{"formula": "monoclinic As2O8SrZr", "sg": "C2/m", "case": "holes", "xc": "HSE06 with spin–orbit coupling", "highest power factor normalised by the relaxation time at 300 K [×10¹⁰ W/(m K² s)]": 14, "highest power factor normalised by the relaxation time at 600 K [×10¹⁰ W/(m K² s)]": 20, "highest power factor normalised by the relaxation time at 900 K [×10¹⁰ W/(m K² s)]": 23}